Computed values

Fe4RhIr [C2/m]; DFT (r2SCAN); states at the Fermi level 0.50 per eV per atom
Pb2ZrTiO6 [Pmm2], -0.75% biaxial strain in the (001) plane; DFT-PBEsol; energy relative to the unstrained cell 0.886 meV/atom; mean in-plane stress, positive in tension -1.295 GPa
Na2AgAs [Cmcm]; DFT (r2SCAN); rms displacement at 298 K (Na, a) 0.148 Å; rms displacement at 298 K (Na, b) 0.158 Å; rms displacement at 298 K (Na, c) 0.172 Å; rms displacement at 298 K (Ag, a) 0.154 Å; rms displacement at 298 K (Ag, b) 0.122 Å; rms displacement at 298 K (Ag, c) 0.103 Å
Ba2Cu2Ga [R-3m]; r2SCAN+rVV10; magnetisation 0.031 T; spin polarisation at Fermi level -6 %
Ni3Cu [P-6m2]; DFT (r2SCAN); electrons per atom (filled shells, Ni 3d) 8.8; band centre from the Fermi level (filled shells, Ni 3d) -2.23 eV; electrons per atom (filled shells, Cu 3d) 9.8; band centre from the Fermi level (filled shells, Cu 3d) -2.99 eV
La2In8Al [P4/mmm]; DFT (r2SCAN); nearest neighbours (In–Al) 2.88 Å; nearest neighbours (In–In) 3.07 Å; nearest neighbours (La–In) 3.31 Å
Ce2FeO4 [I4/mmm]; DFT-PBEsol; volume 12 Å³ per atom
Ti3B3N [Cmcm]; DFT (r2SCAN); electrons per atom (filled shells, Ti 3d) 2.7; band centre from the Fermi level (filled shells, Ti 3d) -3.02 eV; electrons per atom (filled shells, B 2p) 2.6; band centre from the Fermi level (filled shells, B 2p) -4.60 eV; electrons per atom (filled shells, N 2p) 4.2; band centre from the Fermi level (filled shells, N 2p) -5.43 eV
BaY2S4 [Pnma]; r2SCAN+rVV10; elastic constant (C11) 99.0 GPa; elastic constant (C12) 37.6 GPa; elastic constant (C13) 40.4 GPa; elastic constant (C22) 125 GPa; elastic constant (C23) 50.2 GPa; elastic constant (C33) 116 GPa
C20H22Ag2F12O4S4 [P-1]; r2SCAN+rVV10; field gradient Vzz (Ag) 8.85 ×10²¹ V/m²; field gradient's asymmetry (Ag) 0.71
TiNi4Au [F-43m], under an applied pressure of 10 GPa; PBEsol+DMFT; theoretical band gap 0.0 eV
BaMg4Ag2Au [R-3m]; DFT (r2SCAN); site moments (Ba) 0.08 μB
BiIrS2 [P3m1]; r2SCAN+rVV10; theoretical band gap 0.0 eV
C7H3CdNO4 [P21/c]; r2SCAN+rVV10; hole mass (along b) 3.0 m_e; hole mass (at 8° from a) 6.5 m_e; hole mass (at 8° from the normal to the ab plane) 35 m_e
NaCrGe2O6 [C2/c], at 600 K; r2SCAN+U; cubic forces at classical thermal displacements percent of harmonic 22; four phonon percent of heat carrying phonons scattering 24; tunnelling percent of conductivity 31
CaIrGa3 [I4mm], neutral V(Ga) (8-fold site), 25 atoms per supercell; OFR2; density of states within about 0.4 eV of the Fermi level 0.488 states/eV per atom